First-principles data

spin-polarised G₀W₀@r2SCAN (with r2SCAN+U's spin-orbit coupling added) predicts that bunsenite (nickel(II) oxide) (start: r²SCAN) has a band gap by G0W0 from r2SCAN with spin-orbit coupling of 3.65 eV, a splitting of the conduction edge between the spins by G0W0 from r2SCAN with spin-orbit coupling of 0.00 eV and a margin from the conduction edge up to the lowest empty d level by G0W0 from r2SCAN with spin-orbit coupling of 0.23 eV.